Computed values

formula & symmetry & system & functional & remark & result \\
\hline
Sn4Ge3 & P1 & neutral Li interstitial, 28-atom cell & DFT-r2SCAN & - & largest shift of a host atom 0.063 Å \\
LiMn10As4Te4 & P-42m & - & DFT-r2SCAN & - & formation energy -0.5 eV/atom \\
TaNb2B4 & Immm & - & DFT-r2SCAN & - & magnetic moment 0.0 μB/atom \\
YMg$_2$Au$_2$Zn$_2$ & R$\bar{3}$m, #166 & - & DFT-r2SCAN & metallic, and in good metals electrons carry most of the heat & bulk over shear modulus 2.66; longitudinal sound speed 3.84 km/s; transverse sound speed 1.92 km/s; mean sound speed 2.15 km/s; Debye temperature 238 K; minimum lattice thermal conductivity 0.59 W/(m K) \\
BaTi$_2$Se$_5$ & P2$_1$/m, #11 & - & r2SCAN+rVV10 & - & formation energy -1.6 eV/atom \\
K$_2$ZnSi$_4$O$_{10}$ & P2$_1$2$_1$2$_1$, #19 & - & DFT-r2SCAN & - & nearest neighbours (Si–O) 1.59 Å; nearest neighbours (Zn–O) 1.93 Å; nearest neighbours (K–O) 2.65 Å \\
Ca$_2$ZnBiSb & Cmc2$_1$, #36 & - & r2SCAN+rVV10 & - & gap slope with pressure -90.3 meV/GPa; computed gap slope with log volume 3.44 eV; computed least direct gap slope with log volume 0.90 eV; hydrostatic bulk modulus 38.1 GPa \\
La2Cu3Ag & Fmmm & - & DFT-r2SCAN & - & mean Bader charge (La) 1.45 e; mean Bader charge (Cu) -0.67 e; mean Bader charge (Ag) -0.89 e \\